Compound & Symmetry & Functional & Result \\
\hline
GaVF$_{6}$ & R$\bar{3}$, #148 & r2SCAN+U & rms displacement along one axis at 298 K (Ga) 0.073 Å; rms displacement along one axis at 298 K (V) 0.071 Å; rms displacement along one axis at 298 K (F) 0.102 Å \\
Ba$_{2}$FeO$_{4}$ & P2$_{1}$/c, #14 & r2SCAN+U & rms displacement along one axis at 298 K (Ba) 0.099 Å; rms displacement along one axis at 298 K (Fe) 0.081 Å; rms displacement along one axis at 298 K (O) 0.123 Å \\
Ca2Fe2O5 & Pnma & r2SCAN+U & rms displacement along one axis at 298 K (Ca) 0.088 Å; rms displacement along one axis at 298 K (Fe) 0.071 Å; rms displacement along one axis at 298 K (O) 0.087 Å \\
LiBa3IrO6 & C2/c & r2SCAN & rms displacement along one axis at 298 K (Li) 0.155 Å; rms displacement along one axis at 298 K (Ba) 0.084 Å; rms displacement along one axis at 298 K (Ir) 0.064 Å; rms displacement along one axis at 298 K (O) 0.096 Å \\
NiSn$_{2}$F$_{6}$ & P$\bar{3}$, #147 & r2SCAN+U+rVV10 & rms displacement along one axis at 298 K (Ni) 0.110 Å; rms displacement along one axis at 298 K (Sn) 0.132 Å; rms displacement along one axis at 298 K (F) 0.135 Å \\
ZnMnAl$_{4}$Se$_{8}$ & C2, #5 & r2SCAN & rms displacement along one axis at 298 K (Zn) 0.116 Å; rms displacement along one axis at 298 K (Mn) 0.118 Å; rms displacement along one axis at 298 K (Al) 0.103 Å; rms displacement along one axis at 298 K (Se) 0.105 Å \\
Na2MgPb & P63/mmc & r2SCAN & rms displacement along one axis at 298 K (Na) 0.167 Å; rms displacement along one axis at 298 K (Mg) 0.144 Å; rms displacement along one axis at 298 K (Pb) 0.116 Å \\
BaAs$_{2}$O$_{6}$ & C2/c, #15 & r2SCAN & rms displacement along one axis at 298 K (Ba) 0.090 Å; rms displacement along one axis at 298 K (As) 0.076 Å; rms displacement along one axis at 298 K (O) 0.096 Å \\
LaRhIn & P$\bar{6}$2m, #189 & r2SCAN & rms displacement along one axis at 298 K (La) 0.104 Å; rms displacement along one axis at 298 K (Rh) 0.120 Å; rms displacement along one axis at 298 K (In) 0.102 Å \\
YAgW2O8 & P2/c & r2SCAN & rms displacement along one axis at 298 K (Ag) 0.113 Å; rms displacement along one axis at 298 K (Y) 0.095 Å; rms displacement along one axis at 298 K (W) 0.080 Å; rms displacement along one axis at 298 K (O) 0.108 Å \\
AuCr2Se4 & Fd-3m & r2SCAN & rms displacement along one axis at 298 K (Au) 0.115 Å; rms displacement along one axis at 298 K (Cr) 0.095 Å; rms displacement along one axis at 298 K (Se) 0.095 Å \\
LiGaV$_{4}$O$_{8}$ & I$\bar{4}$, #82 & r2SCAN+U & rms displacement along one axis at 298 K (Li) 0.096 Å; rms displacement along one axis at 298 K (Ga) 0.062 Å; rms displacement along one axis at 298 K (V) 0.062 Å; rms displacement along one axis at 298 K (O) 0.069 Å \\
Na$_{6}$CoS$_{4}$ & P6$_{3}$mc, #186 & r2SCAN & rms displacement along one axis at 298 K (Na) 0.145 Å; rms displacement along one axis at 298 K (Co) 0.106 Å; rms displacement along one axis at 298 K (S) 0.117 Å \\
SrAu$_{2}$P$_{4}$ & Fddd, #70 & r2SCAN & rms displacement along one axis at 298 K (Sr) 0.147 Å; rms displacement along one axis at 298 K (Au) 0.118 Å; rms displacement along one axis at 298 K (P) 0.116 Å \\
Li$_{3}$BS$_{3}$ & Pnma, #62 & r2SCAN & rms displacement along one axis at 298 K (Li) 0.163 Å; rms displacement along one axis at 298 K (B) 0.118 Å; rms displacement along one axis at 298 K (S) 0.130 Å \\
PH$_{4}$Br & P4/nmm, #129 & r2SCAN+rVV10 & rms displacement along one axis at 298 K (P) 0.150 Å; rms displacement along one axis at 298 K (H) 0.210 Å; rms displacement along one axis at 298 K (Br) 0.147 Å \\
InF3 & R-3c & r2SCAN & rms displacement along one axis at 298 K (In) 0.097 Å; rms displacement along one axis at 298 K (F) 0.133 Å \\
ZrCo$_{2}$Si$_{2}$ & I4/mmm, #139 & r2SCAN & rms displacement along one axis at 298 K (Zr) 0.064 Å; rms displacement along one axis at 298 K (Co) 0.057 Å; rms displacement along one axis at 298 K (Si) 0.060 Å \\
TiAt$_{2}$ & P$\bar{3}$m1, #164 & r2SCAN+rVV10 & rms displacement along one axis at 298 K (Ti) 0.137 Å; rms displacement along one axis at 298 K (At) 0.132 Å \\
Na$_{4}$ScSbO$_{6}$ & C2, #5 & r2SCAN & rms displacement along one axis at 298 K (Na) 0.102 Å; rms displacement along one axis at 298 K (Sc) 0.067 Å; rms displacement along one axis at 298 K (Sb) 0.058 Å; rms displacement along one axis at 298 K (O) 0.075 Å \\
Sr$_{3}$InP$_{3}$ & Pnma, #62 & r2SCAN+rVV10 & rms displacement along one axis at 298 K (Sr) 0.103 Å; rms displacement along one axis at 298 K (In) 0.093 Å; rms displacement along one axis at 298 K (P) 0.098 Å \\
pyrite-type PdN$_{2}$ & - & r2SCAN & rms displacement along one axis at 298 K (Pd) 0.071 Å; rms displacement along one axis at 298 K (N) 0.081 Å \\
NiGa2GeO6 & C2/c & r2SCAN+U & rms displacement along one axis at 298 K (Ni) 0.063 Å; rms displacement along one axis at 298 K (Ga) 0.062 Å; rms displacement along one axis at 298 K (Ge) 0.056 Å; rms displacement along one axis at 298 K (O) 0.071 Å \\
gamma′-GaSe & - & r2SCAN+rVV10 & rms displacement along one axis at 298 K (Ga) 0.108 Å; rms displacement along one axis at 298 K (Se) 0.105 Å \\